We ran r2SCAN on KSc<sub>8</sub>Zr<sub>12</sub>C<sub>16</sub>S<sub>2</sub>Cl<sub>6</sub> in C2/m and found that its cell volume V is 1494 Å³ and its number of atoms in the cell is 90. When NiAs-type platinum monobismuthide in P6<sub>3</sub>/mmc is calculated with r²SCAN-L, the unit cell volume is 94.32 Å³ and the number of atoms in the cell is 4. We ran PET-OMat-S (machine-learned potential) on AuHg<sub>2</sub>AlSe<sub>4</sub> in I-42m and found that its volume of the conventional unit cell (16 atoms) is 444.3 Å³ and its volume per atom is 27.77 Å³. When InGaScAlS6 in Cm is calculated with PBE, the unit cell volume is 416.6 Å³ and the number of atoms in the cell is 20. We ran vdW-DF3-opt2 on garnet-type Co<sub>3</sub>Al<sub>2</sub>Si<sub>3</sub>O<sub>12</sub> and found that its conventional cell volume is 1509 Å³ and its number of atoms in the cell is 160. We ran MACE-MPA-0 (machine-learned potential) on Sc<sub>6</sub>AgTeSe in P-62m and found that its volume of the unit cell (18 atoms) is 390.6 Å³. We ran r2SCAN on Cu3PSe4 in I-42m and found that its volume of the conventional unit cell (Z = 2) is 327.2 Å³. We ran PBEsol on BaNiS<sub>3</sub> in P6<sub>3</sub>/mmc and found that its volume of the unit cell is 204.7 Å³ and its number of atoms in the cell is 10. When MgO in Fm-3m is calculated with LDA, the unit cell volume (8 atoms) is 73.33 Å³. We ran r2SCAN on InAl<sub>2</sub>Sb<sub>3</sub> in Cmc2<sub>1</sub> and found that its cell volume (24 atoms) is 748.1 Å³. We ran SevenNet-l3i5+D3(BJ) (machine-learned potential) on MgSn<sub>5</sub>O<sub>6</sub> in Pmm2 and found that its volume of the conventional unit cell (Z = 1) is 210.1 Å³. We ran r²SCAN+rVV10 on ZnSb2H4F16 in P-1 and found that its volume of the conventional unit cell is 261.7 Å³ and its number of atoms in the cell is 23. We ran r2SCAN on ScAlN<sub>2</sub> in I4<sub>1</sub>/amd and found that its volume of the conventional unit cell is 160.0 Å³, its number of formula units Z is 4 and its volume per atom is 10.00 Å³. We ran SevenNet-0 (machine-learned potential) on Y<sub>4</sub>TiNi<sub>3</sub>O<sub>12</sub> in P-1 and found that its conventional cell volume is 225.3 Å³, its number of formula units Z is 1 and its volume per atom is 11.26 Å³. We ran PBEsol on Ga<sub>3</sub>SbN<sub>3</sub>As in P3m1 and found that its unit cell volume (8 atoms) is 123.1 Å³. We ran PET-OMat-S (machine-learned potential) on TaRhRuCu in F-43m and found that its cell volume V is 232.0 Å³ and its number of atoms in the cell is 16.